formula; space group; theory; remark; result
Yb-Pd-In-Ga compound YbPdInGa; Pnma, No. 62; r2SCAN; -; total spin moment 0.00 μB per formula unit
YBO3; R-3c, No. 167; r2SCAN; -; net magnetic moment per f.u. 0.00 μ_B
U2SiGeO8; I-4, No. 82; PBEsol+U; another spin order may be lower; net magnetic moment 4.00 μB per formula unit
La-Ni-Au compound LaNi4Au; P-6m2, No. 187; r2SCAN; -; total moment μ_tot 1.21 μB per formula unit
titanium manganese phosphide (TiMnP); P-62m, No. 189; r2SCAN; -; magnetic moment 0.58 μB per formula unit
cobalt nickel indium antimonide (CoNiInSb); Pmma, No. 51; r2SCAN; another spin order may be lower; total magnetic moment 1.15 μB per formula unit
D03 Fe3Ge; -; SCAN+rVV10; -; net magnetic moment 6.85 μB/formula unit
Fe-Co-In compound FeCoIn; P3m1, No. 156; WC; another spin order may be lower; net moment per formula unit 3.19 μB
CsK3MgBr6; R-3c; r2SCAN+rVV10; -; magnetic moment 0.00 μB/formula unit
Ba-Pd-Bi compound BaPd2Bi2; P21/m, No. 11; r2SCAN; -; magnetic moment per formula unit 0.00 μB
Cr-Au compound CrAu5; Pmmm, No. 47; r2SCAN+rVV10; -; total moment μ_tot 0.00 μB per formula unit
V-Ir-Co-Ga compound VIrCoGa; F-43m, No. 216; PBEsol; -; net moment per formula unit 2.0 μB
SmBi2O4Cl; P4/mmm; r2SCAN; "doubtful: the cell isn't fully relaxed; other calculations of this phase find no net moment"; total spin moment per formula unit 5.00 μB
KTl2ReF8; P2/m; r2SCAN; -; magnetic moment per formula unit 0.00 μB
copper chloride (CuCl3); R-3, No. 148; r2SCAN+rVV10; -; total magnetic moment 2.0 μB/formula unit
titanium tantalum oxide (TiTaO4); I-4m2, No. 119; LDA; -; magnetic moment per formula unit 0.73 μB
ruarsite (RuAsS); P21/c; HSE06; -; net magnetic moment 0.00 μB/formula unit
SrFe2Se6; P-31m; rev-vdW-DF2; another spin order may be lower; total magnetic moment 1.55 μB per formula unit
rubidium silver chromium oxide (RbAgCrO4); P31c, No. 159; r2SCAN; -; net magnetic moment 0.00 μB/formula unit
magnesium zinc sulfide (Mg3ZnS4); Pmn21, No. 31; r2SCAN; -; magnetic moment per formula unit 0.00 μB
Ca-Ni compound CaNi5; P6/mmm, No. 191; r2SCAN+rVV10; -; net magnetic moment 2.57 μB/formula unit
PbBi4Sb4Se; I4; r2SCAN+rVV10; -; total spin moment per formula unit 0.00 μB
HfCr3N2; P4mm; PBEsol; "doubtful; another spin order may be lower"; total moment μ_tot 2.52 μB per formula unit
alpha-USi2; -; PBE; in its own antiferromagnetic order; net magnetic moment 0.00 μB per formula unit
iridium indium antimonide (IrIn20Sb19); I-4, No. 82; r2SCAN+rVV10; -; total moment μ_tot 0.00 μB per formula unit
L12 NiPt3; -; r2SCAN; -; total magnetic moment per formula unit 0.00 μB
Pu-Rh-In compound Pu2Rh2In; P4/mbm, No. 127; PBEsol+SOC; -; magnetic moment 8.72 μB/formula unit
InSb3Te6; P21/m, No. 11; HSE06+D3; -; magnetic moment per formula unit 0.00 μB
Co-Ni-Be compound CoNiBe2; F-43m, No. 216; r2SCAN; -; magnetic moment 0.00 μB/formula unit
HgZn(AsO4)(OH); Pnma; r2SCAN+rVV10; -; magnetic moment 0.00 μB/formula unit
Cs2NaEuBr6; Fm-3m; PBE; -; magnetic moment per formula unit 6.0 μB
Sr4NiZn3; Pmm2; r2SCAN+rVV10; -; net moment 0.00 μB/formula unit